Computed values

Crystal, Symmetry, Functional, Cell volume (Z = 4) [Å³], Volume per atom [Å³]
Ca2ZnP2, Cmc21, r2SCAN, 438.8, 21.94